Q: What does Boltzmann transport with scattering in proportion to the density of states (r2SCAN's bands fitted to HSE06's, with spin-orbit coupling) give for Ga4SnSb2Se (I-4) (temperature: 600, bands: hse06)?
A: The Seebeck coefficient S at 600 K and zero doping for a scattering rate proportional to the density of states is -260 μV/K.